Calculated properties

[vdW-DF3-opt2] L12 ScPt3 (Pm-3m): unit cell volume (4 atoms) = 62.92 Å³, volume per atom = 15.73 Å³
[r2SCAN+U] FeGaO3 (R-3): conventional cell volume (hexagonal axes) = 298.8 Å³, number of formula units Z = 6
[Stillinger-Weber (force field)] Zn3HgSTe3 (Pmm2): cell volume V = 218.7 Å³, number of atoms in the cell = 8, volume per atom = 27.34 Å³
[PET-MAD-S 1.6 (machine-learned potential)] Hf2Nb2CN2 (Imm2): conventional cell volume (14 atoms) = 179.8 Å³
[r2SCAN] half-Heusler MnPtSn: cell volume (12 atoms) = 238.6 Å³
[PBE] BaZnSn (P6_3/mmc): cell volume = 193.2 Å³, number of formula units Z = 2
[optPBE-vdW] BaAgP (P6_3/mmc): cell volume V (6 atoms) = 160.1 Å³
[r2SCAN] Pd4S (P-421c): conventional cell volume (10 atoms) = 149.0 Å³
[r2SCAN+rVV10] KAgS (Pnma): unit cell volume (Z = 4) = 365.6 Å³
[r2SCAN0] WOF4 (P-1): unit cell volume = 355.4 Å³, number of atoms in the cell = 24
[PET-MAD-S 1.6+D3(BJ) (machine-learned potential)] zincblende MgS: cell volume = 178.7 Å³, number of atoms in the cell = 8
[PBE] zinc-blende ZnS (F-43m): cell volume V = 161.4 Å³, number of formula units Z = 4, volume per atom = 20.18 Å³
[r2SCAN] TiTaCSi (Pmm2): unit-cell volume = 111.6 Å³, number of formula units Z = 2
[WC] CdSnSeTe (R3m): unit-cell volume (hexagonal axes) = 422.8 Å³, number of formula units Z = 3
[PET-OMat-S (machine-learned potential)] Mo4Nb (I4/m): conventional cell volume (Z = 2) = 162.5 Å³
[r2SCAN] Ca4Pb3Ti3Ta5O24F3 (P1): volume of the unit cell = 562.4 Å³, number of atoms in the cell = 42, volume per atom = 13.39 Å³
[r2SCAN] Na2CaBiF8 (Pmmm): unit cell volume (Z = 1) = 161.9 Å³, volume per atom = 13.49 Å³
[vdW-DF2] NbCo3 (P6_3mc): cell volume (24 atoms) = 317.0 Å³, volume per atom = 13.21 Å³
[r2SCAN] RbLiGd2S4 (Cmcm): unit cell volume (32 atoms) = 786.6 Å³
[rSCAN] Ag5Sn (R32): conventional cell volume (hexagonal axes, Z = 3) = 327.6 Å³
[PET-OMAD-S (machine-learned potential)] LiIn2 (P-3m1): conventional cell volume (3 atoms) = 66.27 Å³
[SevenNet-0 (machine-learned potential)] ScAgF4 (R-3m): unit cell volume (hexagonal axes) = 246.5 Å³, number of atoms in the cell = 18
[PBE] Ti4Mo2CN (P-3m1): unit-cell volume (8 atoms) = 106.9 Å³
[r2SCAN+rVV10] BiGa(BO3)2 (C2): volume of the conventional unit cell (Z = 2) = 242.4 Å³